r2SCAN predicts that BCo [P6_3/mmc] has a unit-cell volume (4 atoms) of 32.00 Å³. rev-vdW-DF2 predicts that AlGaN2 [Pmma] has a unit-cell volume of 124.4 Å³ and a number of formula units Z of 2. r2SCAN predicts that GdO3Sc [R-3c] has a unit-cell volume (hexagonal axes) of 378.6 Å³ and a number of formula units Z of 6. r2SCAN predicts that MoTaTi [C2/m] has a unit-cell volume (Z = 4) of 200.4 Å³. r²SCAN+rVV10 predicts that SiTiY [P4/nmm] has a unit-cell volume of 122.6 Å³, a number of formula units Z of 2 and a volume per atom of 20.44 Å³. r²SCAN+rVV10 predicts that AlCl4Cs [Pnma] has a unit-cell volume (Z = 4) of 745.7 Å³. r²SCAN+rVV10 predicts that C7H4Cl4FGaO [P2_1/m] has a unit-cell volume of 557.3 Å³, a number of atoms in the cell of 36 and a volume per atom of 15.48 Å³. HSE06+D3 gives C11H24Cl6Tl2Te2 [P-1] a unit-cell volume of 1243 Å³, a number of formula units Z of 2 and a volume per atom of 13.81 Å³. MACE-MPA-0 (machine-learned potential) predicts that Co5Ir3 [Pmm2] has a unit-cell volume of 98.91 Å³, a number of atoms in the cell of 8 and a volume per atom of 12.36 Å³. r2SCAN predicts that Ca2Pt7 [R-3m] has a unit-cell volume (hexagonal axes, 54 atoms) of 987.7 Å³ and a volume per atom of 18.29 Å³. PET-OMAD-S (machine-learned potential) predicts that Pb4S5Zn [I4] has a unit-cell volume (Z = 2) of 479.4 Å³. r2SCAN predicts that BiF6Lu [P2_1/m] has a unit-cell volume (Z = 2) of 205.6 Å³ and a volume per atom of 12.85 Å³. r²SCAN+rVV10 gives KY2ThSb2Te2 [R-3m] a unit-cell volume (hexagonal axes) of 786.5 Å³ and a number of atoms in the cell of 24. rev-vdW-DF2 predicts that Mo3Se8W [Pmm2] has a unit-cell volume of 247.1 Å³ and a number of formula units Z of 1. PBEsol predicts that PtSn2 [Pnnm] has a unit-cell volume (Z = 2) of 136.4 Å³ and a volume per atom of 22.73 Å³. r²SCAN+D3(BJ) predicts that C28H14S2 [P-1] (remark: doubtful: the cell isn't fully relaxed) has a unit-cell volume (88 atoms) of 893.1 Å³.